At the r2SCAN+rVV10 level, triclinic CuWF8 (#2) shows a unit-cell volume of 1036 Å³, a number of atoms in the cell of 80 and a volume per atom of 12.95 Å³.
At the PET-OMat-S (machine-learned potential) level, Ir2CdAl (Cmmm) shows a unit cell volume (8 atoms) of 123.3 Å³.
According to rev-vdW-DF2, CoNiCl6 (P-31m) has a unit cell volume of 169.1 Å³ and a number of formula units Z of 1.
According to r2SCAN, orthorhombic KAs (#19) has a volume of the conventional unit cell of 502.1 Å³ and a number of formula units Z of 8.
At the r2SCAN level, tetragonal TaV3Cr2B4 (#87) shows a unit cell volume (Z = 8) of 795.2 Å³.
According to r2SCANh, triclinic InHfTaO6 (#2) has a volume of the conventional unit cell (36 atoms) of 411.5 Å³ and a volume per atom of 11.43 Å³.
At the SevenNet-0 (machine-learned potential) level, orthorhombic RuSb (#62) shows a volume of the unit cell of 151.5 Å³ and a number of formula units Z of 4.
At the optB88-vdW level, orthorhombic TaPd2 (#71) shows a unit cell volume of 95.20 Å³ and a number of atoms in the cell of 6.
At the r2SCAN level, MgSc2TiO (P4/mmm) shows a cell volume V (Z = 1) of 84.10 Å³.
At the r2SCAN+D3(BJ) level, hexagonal barium iodide shows a unit cell volume of 375.6 Å³ and a number of atoms in the cell of 9.
At the PBE level, ZrHfN (Pmn21) shows a unit-cell volume of 94.96 Å³, a number of atoms in the cell of 6 and a volume per atom of 15.83 Å³.
According to r2SCAN, orthorhombic Ce2HfO5 (#62) has a volume of the conventional unit cell (32 atoms) of 508.2 Å³.
According to r2SCAN, Ti2Mo2N3 (I4/mmm) has a conventional cell volume (14 atoms) of 150.2 Å³ and a volume per atom of 10.73 Å³.
At the rVV10 level, monoclinic WMoO6 (#6) shows a cell volume V of 102.8 Å³ and a number of formula units Z of 1.
At the optB88-vdW level, monoclinic zirconium(IV) chloride (#13) shows a cell volume of 271.3 Å³ and a number of formula units Z of 2.
At the r2SCAN+rVV10 level, orthorhombic K2PdTe2 (#71) shows a unit cell volume of 319.0 Å³ and a number of formula units Z of 2.
According to r2SCAN+rVV10, triclinic Ca5YWO5NF6 (#1) has a volume of the unit cell (19 atoms) of 259.5 Å³.
According to r2SCAN, Ta4Co5 (I4/mmm) has a volume of the unit cell (Z = 2) of 248.4 Å³.
At the PBEsol level, monoclinic Sc2Mn2CoAl (#12) shows a cell volume of 170.2 Å³ and a number of formula units Z of 2.
According to PBE+D4, rhombohedral GaAlPSb (#160) has a unit cell volume (hexagonal axes) of 291.0 Å³ and a number of formula units Z of 3.
At the PBE level, cubic AgSn2 (#225) shows a unit cell volume (Z = 4) of 314.4 Å³.
According to LDA, rhombohedral CuBiS2 (#160) has a volume of the conventional unit cell (hexagonal axes, Z = 3) of 263.9 Å³.
According to r2SCAN, tetragonal PdAu (#129) has a conventional cell volume (Z = 2) of 65.01 Å³ and a volume per atom of 16.25 Å³.
At the PBE level, monoclinic Sn2CdZnO4 (#8) shows a unit cell volume of 298.2 Å³ and a number of formula units Z of 2.
At the r2SCAN level, monoclinic Fe6Ga5 (#12) shows a conventional cell volume of 579.0 Å³ and a number of formula units Z of 4.
At the HSE06 level, monoclinic InAl7N5AsP2 (#6) shows a cell volume of 230.9 Å³ and a number of atoms in the cell of 16.
At the MACE-MPA-0 (machine-learned potential) level, Lu2Si3O9 (P63/mcm) shows a unit cell volume (Z = 2) of 365.3 Å³.
At the r2SCAN+D3(BJ) level, Ta2Nb3C2N3 (P-6m2) shows a unit cell volume of 109.8 Å³ and a number of atoms in the cell of 10.
At the HISS level, BaSrGa (F-43m) shows a unit cell volume of 518.8 Å³ and a number of formula units Z of 4.
According to LAK, PrP (Fm-3m) has a volume of the unit cell (Z = 4) of 216.0 Å³.
At the rev-vdW-DF2 level, rhombohedral Sr2Au3Ge (#166) shows a unit cell volume (hexagonal axes, Z = 3) of 408.4 Å³ and a volume per atom of 22.69 Å³.
According to r2SCAN, tetragonal InSbTe2 (#123) has a unit cell volume (Z = 1) of 123.7 Å³ and a volume per atom of 30.92 Å³.